DFT results

crystal	symmetry	case	theory	surface ionization potential (IP) [eV]
BaSr₃Ti₄O₁₂	I4mm, no. 107	(1 1 0) surface plane, terminated by half a plane of O over Sr₂Ti₂O₂, from the bulk band edges	r2SCAN	6.39
Li₃NbO₄	Pmn2₁, no. 31	(1 1 0) surface plane, film 8.5 angstroms in thickness	PBEsol	6.41
Ag₃(NO₃)₂(N₃)	Cmc2₁, no. 36	(0 1 0) surface plane, terminated by 2 O over Ag, from the bulk band edges	r2SCAN	5.96
Mg₂CdZn₂Se₅	Cmc2₁, no. 36	(1 0 0) surface plane	r2SCAN+rVV10	6.50
K₃Os(SO₂)(CN)₄·H₂O	P1̄, no. 2	(0 1 0) surface plane, terminated by ONH over H, from the bulk band edges	r2SCAN+rVV10	5.71
C₁₀H₁₄N₂O₈P₂Zn₂	P2₁/c, no. 14	(1 0 2̄) surface plane, terminated by H over O, PO (out of CPO), Zn (out of ZnH) and 2 O, from the bulk band edges	HSE06	8.36
LiNb₃O₈	P2₁/c, no. 14	(1 0 1̄) surface plane, terminated by 4 O over Nb, from the bulk band edges	r2SCAN	8.33
NaLiCO₃	P1, no. 1	(0 1 0) surface plane, terminated by Na over Na and O, from the bulk band edges	r2SCAN	4.86
Al₂GeTe	I4̄2d, no. 122	(1 1 0) surface plane, terminated by Al over GeTe, from the bulk band edges	HSE06	5.21
rhombohedral B₄C	-	(0001) surface plane, terminated by half a plane of C over 3 B, from the bulk band edges	HSE06	6.68
BaZr₅O₁₁	P2₁/c, no. 14	(1 0 2̄) surface plane	r2SCAN	6.10
AsSe₂	C2/m, no. 12	two-dimensional (2D) nanosheet, layer count 1	rVV10	5.19
CaTl₂Br₄	C2/m, no. 12	(1 0 0) surface plane, film 12.2 angstroms in thickness	r2SCAN	6.50
KNa2P3O9	P-1	(010) surface, ending in half a plane of O over K, half a plane of O and P, from the bulk band edges	HSE06	8.36
BaSiF₆	R3̄m, no. 166	(101̄0) surface plane, terminated by F (out of 3 F) over 2 F (out of 3 F) and BaSi, from the bulk band edges	r2SCAN	9.36
Sn₂H₃CPO₃Cl₂	P1̄, no. 2	(0 0 1) surface plane, terminated by Sn over Cl, from the bulk band edges	r2SCAN+rVV10	6.16